Computed values

GGA-PBE predicts that ScInGaAlN4 [Pm] has a volume of the conventional unit cell of 104.8 Å³ and a number of atoms in the cell of 8.

HSE gives MnBeSe2 [P-4m2] a volume of the conventional unit cell of 85.05 Å³ and a number of atoms in the cell of 4.